Calculated properties

When K2GeSe4 (space group P21/c) is calculated with r²SCAN+rVV10, the unit cell volume is 831.6 Å³ and the number of formula units Z is 4.